DFT results

| compound | symmetry | theory | electronic density of states at the Fermi level N(EF) [per eV per atom] |
|---|---|---|---|
| hexagonal CuNi3 | P-6m2 | r²SCAN | 0.85 |
| NbV6W5 | Immm | r²SCAN | 1.00 |
| orthorhombic Ca2FeRhSn4 | Amm2 | r²SCAN | 0.36 |
| LaAgAuSn | F-43m | r²SCAN | 0.41 |